Co$_{3}$Ga (Cmcm, No. 63), treated as non-magnetic by PBEsol → DOS within ~0.2 eV of E$_{F}$ 2.146 states/eV per atom, energy relative to the ferromagnetically initialized state 106.0 meV per Co atom
aluminium thiophosphate (P$\bar{4}$2c, No. 112), Si at the Al position (Si$_\text{Al}$) by r2SCAN+rVV10 with HSE06 band edges → ZPL energy for hole capture by the 0 charge state 2.25 eV, reorganization energy for hole capture by the q = 0 defect 1.16 eV, average vibrational quantum for hole capture by a center of charge 0 28 meV, lower bound on the HR factor for hole capture at charge 0 41.5, classical activation energy for non-radiative capture of a hole by the defect with charge 0 0.26 eV, vertical emission energy for radiative hole capture by the 0 state 1.09 eV
TaRh$_{3}$Al$_{2}$ (P4/mmm, No. 123) by r2SCAN → modulus of rigidity 124 GPa, Young's modulus 316 GPa, Poisson's ratio (μ) 0.27, crystal density 10.8 g/cm^3, hydrostatic bulk modulus 232 GPa, A^U 0.09
Rb4Al3GaSi2Ge2 (Imm2) by PET-MAD-S 1.6 (machine-learned potential) → Hill-averaged shear modulus G$_{H}$ 24.24 GPa, Hill-averaged Young's modulus 58.65 GPa, frequency of the highest optical mode at Γ in the computed cell 433.9 1/cm, formation energy referenced to the P$\bar{6}$m2 phases of Rb$_{2}$Ga$_{2}$SiGe and Rb$_{2}$Al$_{2}$SiGe 2.549 meV atom⁻¹, isotropic Poisson ratio (VRH) 0.210, longitudinal sound velocity v$_{l}$ (polycrystalline) 4.555 km/s
Cu$_{3}$In (Pmmn, No. 59) by r2SCAN → crystal density 9.18 g/cm^3, energy above the lowest-energy combination of other phases 26 meV atom⁻¹, cohesive energy 3.52 eV/atom, N(E$_{F}$) 0.31 per eV per atom
PtTeSe$_{4}$, neutral Pt on the Se site (Pt$_\text{Se}$) (next to 2 Pt and 1 Te) in a sheet, supercell size: 36 atoms by HSEsol (remark: doubtful) → electron affinity (EA) 4.6 eV
Mg3Ag2In3 (R32) by r2SCAN → V$_{zz}$ at the Mg nucleus -1.38 ×10²¹ V/m², η$_{Q}$(Mg) 0.47, magnitude of e²qQ/h at the Mg site 6.66 MHz, highest Mg NQR frequency 1.92 MHz, V$_{zz}$ at the Ag nucleus 3.54 ×10²¹ V/m², η$_{Q}$(Ag) 0.00
sodium aluminum hydroxycarbonate (Imma, No. 74) by r2SCAN → static ε$_{r}$ 6